At the r2SCAN meta-GGA level, a (010)-oriented surface of NaLaTi<sub>2</sub>O<sub>6</sub> (sodium lanthanum titanate) (space group Pmn2<sub>1</sub>, #31) shows a surface formation energy of 1.07 J/m².